## Ru2VGa (Fm-3m), electrons
r²SCAN+SOC results
remark: The undoped crystal's own electrons and holes change the coefficient by 10 μV/K or more up to 10²¹ per cm³ at 300 K, up to 10²¹ at 600 K and up to 10²¹ at 900 K, and the second set's often at heavier doping and lower temperature too. Those values, of which some even have their sign reversed, hang on the overlap, and on giving electrons and holes the same relaxation time. HSE06 gives these bands no gap
thermoelectric power at 900 K and a carrier density of 1e+18 cm⁻³: 5 uV/K
thermoelectric power at 900 K and a carrier density of 1e+19 cm⁻³: 5 uV/K
thermoelectric power at 900 K and a carrier density of 1e+20 cm⁻³: 4 uV/K
thermoelectric power at 900 K and a carrier density of 1e+21 cm⁻³: -5 uV/K

## Zr5C3Sn2 (C2/m), sulfur substitutional on carbon (S_{C}) (site 2 of 2), 1 in 9
GGA-PBEsol results
substitutional energy: -0.62 eV

## YbSeO3F (P-1)
r²SCAN shifted to the HSE06 gap results
refractive index at 589 nm nearly normal to the bc plane: 1.60
refractive index (589 nm, 9° from c): 1.70
RI at 589 nm (vibration direction 7° from b): 1.77

## Cd6PbO8 (Fm-3m)
r²SCAN results
calculated energy band gap: 0.42 eV

## CrPb2CsBr8 (P-1)
HSE06 results
calculated lowest direct bandgap: 3.00 eV
calculated electronic band gap E_g with SOC included: 2.93 eV

## Ge2As2Se5 (P-3m1)
r²SCAN+rVV10 results
Ge-site V_zz: 0.122 ×10²¹ V/m²
η of the EFG at Ge: 0.00
magnitude of the Ge quadrupole coupling constant: 0.577 MHz
highest ν_NQR(Ge): 0.096 MHz
As-site V_zz: -1.57 ×10²¹ V/m²
η of the EFG at As: 0.00

## ZrCo4Sn6 (I-42m)
r²SCAN results
Co spin moment magnitude (with SOC): 0.27 μ_B
total spin magnetic moment with spin-orbit coupling: 0.91 μB per formula unit

## SnAuPr (P63mc), electron carriers
HSE06 results
thermoelectric power at 300 K and a carrier density of 1e+18 cm⁻³: -22 uV/K
thermoelectric power at 300 K and a carrier density of 1e+19 cm⁻³: -22 uV/K
thermoelectric power at 300 K and a carrier density of 1e+20 cm⁻³: -29 uV/K
thermoelectric power at 300 K and a carrier density of 1e+21 cm⁻³: -40 uV/K

## Sn2Se3S (Pm), at 300 K
r²SCAN+rVV10 results
median phonon mean free path for heat conduction: 41 nm
κ-weighted median phonon speed: 2.4 km s⁻¹
thermal-conductivity-weighted median phonon lifetime: 14 ps

## RePO5 (C2/c)
r²SCAN results
shortest P–O distance: 1.50 Å
shortest Re–O distance: 1.83 Å

## HgAg3K3Cl8 (R-3m)
r²SCAN+rVV10 results
V/N: 26.2 Å^3/atom

## Os2CoGe (F-43m)
r²SCAN results
net magnetization: 0.88 Bohr magnetons per atom

## MgCu2SiS4 (I-42m), sulfur-site vacancy (V_{S})
HSE06 results
(2+/0) transition level above the valence band: 0.47 eV
(2+/0) transition level below the conduction band: 2.50 eV
(0/-) acceptor level above the valence band: 2.43 eV
(0/-) acceptor level below the conduction band: 0.55 eV
(-/2-) double acceptor level above the valence band: 2.54 eV
(-/2-) double acceptor level below the conduction band: 0.43 eV

## Ag2Sr2F7 (C2/m)
r²SCAN results
Ag-site V_zz: 8.20 ×10²¹ V/m²
η of the EFG at Ag: 0.05
Sr-site V_zz: 4.90 ×10²¹ V/m²
η of the EFG at Sr: 0.60
magnitude of the Sr quadrupole coupling constant: 36.2 MHz
highest ν_NQR(Sr): 5.85 MHz

## PtFeW2 (I4/mmm)
r²SCAN results
η of the EFG at W: 0.00
Fe-site V_zz: -9.26 ×10²¹ V/m²
η of the EFG at Fe: 0.00

## Ag2Sb2Se3S3 (Cm)
r²SCAN results
average distance between each Se atom and its closest neighbour: 2.390 Å
average distance between each S atom and its closest neighbour: 2.349 Å